Computed values

According to r²SCAN, orthorhombic Al3GaP2As2 (space group #38) (ε_[100] = -0.8%, uniaxial) has a maximum first-shell P–neighbour separation r_max of 2.387 Å and an average Poisson strain of 0.189 %.
According to r²SCAN, InAl5PAs5 (space group Pmm2) has a maximum first-shell P–neighbour separation r_max of 2.543 Å.
At the r²SCAN level, orthorhombic La4Ni4Ge2AsP (space group #44) (ε_[010] = +1.6%, uniaxial) shows a maximum first-shell P–neighbour separation r_max of 2.319 Å and an average Poisson strain of -0.410 %.